DFT results

hexagonal Mg<sub>2</sub>CuAl in P6<sub>3</sub>/mmc by r²SCAN => cell volume (8 atoms) 138.4 Å³
rhombohedral ZnPtO<sub>3</sub> in R3c by r²SCAN => unit-cell volume (hexagonal axes) 318.0 Å³, number of formula units Z 6
monoclinic Sc<sub>3</sub>TiN<sub>4</sub> in P2/c by MACE-MPA-0 (machine-learned potential) => volume of the unit cell (Z = 2) 174.4 Å³
hexagonal Nd<sub>3</sub>Ni<sub>13</sub>B<sub>2</sub> in P6/mmm by GGA-PBEsol => volume of the conventional unit cell (Z = 1) 229.9 Å³
triclinic Cd<sub>2</sub>Mg<sub>3</sub>ZnS<sub>6</sub> in P1 by r²SCAN => unit cell volume 275.5 Å³, number of atoms in the cell 12
PtAs2 in C2/c by GGA-PBE => unit cell volume (Z = 4) 249.4 Å³
orthorhombic Ge<sub>2</sub>ZrTiO<sub>6</sub> in Pmm2 by SevenNet-0 (machine-learned potential) => cell volume (10 atoms) 136.0 Å³, volume per atom 13.60 Å³
monoclinic NaAsSe<sub>2</sub> in Pm by r²SCAN+rVV10 => unit cell volume (Z = 1) 99.04 Å³
orthorhombic calcium tetraborate in Cmcm by r²SCAN => unit cell volume 398.2 Å³, number of atoms in the cell 48
tetragonal CaAu<sub>2</sub>Si<sub>2</sub> in I4/mmm by MACE-MPA-0 (machine-learned potential) => conventional cell volume 194.1 Å³, number of formula units Z 2, volume per atom 19.41 Å³
tetragonal VAu<sub>4</sub> in I4/m by GGA-PBEsol (remark: not the ground state) => unit cell volume (Z = 2) 163.0 Å³
Al2PSb in I-42d by r²SCAN => unit cell volume 393.0 Å³, number of formula units Z 4
Li15MnPO7 in P1 by r²SCAN => unit cell volume 240.0 Å³, number of formula units Z 1
orthorhombic CaCu<sub>3</sub>O<sub>4</sub> in Cmmm by r²SCAN+U => conventional cell volume (Z = 2) 192.6 Å³
tetragonal LaNiRuGe<sub>2</sub> in P4/nmm by r²SCAN => conventional cell volume (Z = 2) 181.4 Å³, volume per atom 18.14 Å³
perovskite CdVO3 in Pnma by DFT-LDA (remark: doubtful) => conventional cell volume 203.3 Å³, number of formula units Z 4
tetragonal dilithium cyanamide in I4/mmm by PET-OMat-S (machine-learned potential) => unit cell volume (Z = 2) 119.2 Å³, volume per atom 11.92 Å³
orthorhombic V<sub>3</sub>C in Pnma by r²SCAN+rVV10 => conventional cell volume 173.1 Å³, number of atoms in the cell 16
tetragonal IrGa<sub>3</sub> in P4<sub>2</sub>/mnm by GGA-PBEsol => unit cell volume (Z = 4) 278.2 Å³, volume per atom 17.39 Å³
tetragonal B<sub>7</sub>N<sub>6</sub>P in I-4m2 by GFN1-xTB (tight binding) => unit cell volume 186.6 Å³, number of atoms in the cell 28
monoclinic AuCu<sub>2</sub> in C2/m by EAM (force field) => unit cell volume (12 atoms) 164.2 Å³
tetragonal Ca<sub>2</sub>ScVO<sub>6</sub> in I4/m by PET-MAD-S 1.6+D3(BJ) (machine-learned potential) => unit cell volume 226.5 Å³, number of formula units Z 2
NaMnF4 in I41md by r²SCAN+U => unit-cell volume 313.4 Å³, number of formula units Z 4
orthorhombic Li<sub>2</sub>TiTeO<sub>6</sub> in Pnn2 by r²SCAN => volume of the conventional unit cell (20 atoms) 208.4 Å³